Calculated properties

At the DFT (PBE) level, Cr₂BaAs₂ (No. 139) (remark: not the ground state) shows a unit cell volume (10 atoms) of 220.0 Å³. According to hybrid DFT (HSE06), Hg₃CdSe₄ (No. 121) has a cell volume (16 atoms) of 470.6 Å³.